Computed values

Formula	Space group	Functional	Result
PtCdSb	F-43m	r²SCAN	unit cell volume (12 atoms) 264.5 Å³; volume per atom 22.04 Å³
Hg3SnPb2As3Sb3	Cm	r²SCAN	unit cell volume 785.1 Å³; number of formula units Z 2